{"compound": "orthorhombic MgCaBaTe3", "space_group": "Cmcm, orthorhombic", "system": "free carriers (electrons)", "method": "HSE06 + spin-orbit coupling", "Seebeck coefficient at 300 K (doping 1e+18 per cm³) [μV/K]": -388, "Seebeck coefficient at 300 K (doping 1e+19 per cm³) [μV/K]": -199, "Seebeck coefficient at 300 K (doping 1e+20 per cm³) [μV/K]": -62}
{"compound": "monoclinic Y13La3O24", "space_group": "C2, monoclinic", "system": "holes in the valence band", "method": "r²SCAN + spin-orbit coupling", "Seebeck coefficient at 300 K (doping 1e+18 per cm³) [μV/K]": 674, "Seebeck coefficient at 300 K (doping 1e+19 per cm³) [μV/K]": 476, "Seebeck coefficient at 300 K (doping 1e+20 per cm³) [μV/K]": 278, "Seebeck coefficient at 300 K (doping 1e+21 per cm³) [μV/K]": 79}
{"compound": "hexagonal AuScSi", "space_group": "P-6m2, hexagonal", "system": "holes in the valence band", "method": "HSE06 + spin-orbit coupling", "Seebeck coefficient at 300 K (doping 1e+18 per cm³) [μV/K]": -3, "Seebeck coefficient at 300 K (doping 1e+19 per cm³) [μV/K]": -2, "Seebeck coefficient at 300 K (doping 1e+20 per cm³) [μV/K]": 1, "Seebeck coefficient at 300 K (doping 1e+21 per cm³) [μV/K]": 7}
{"compound": "monoclinic Ag2SrGeSe2S2", "space_group": "C2, monoclinic", "system": "holes in the valence band", "method": "r²SCAN + spin-orbit coupling", "remark": "The undoped crystal's own electrons and holes change the coefficient by 10 μV/K or more up to 10¹⁸ per cm³ at 900 K, and the second set's often at heavier doping and lower temperature too. Those values hang on the gap, and on giving electrons and holes the same relaxation time. r2SCAN usually makes a gap too narrow. HSE06 gives these bands a gap of 1.09 eV", "Seebeck coefficient at 300 K (doping 1e+18 per cm³) [μV/K]": 387, "Seebeck coefficient at 300 K (doping 1e+19 per cm³) [μV/K]": 198, "Seebeck coefficient at 300 K (doping 1e+20 per cm³) [μV/K]": 62}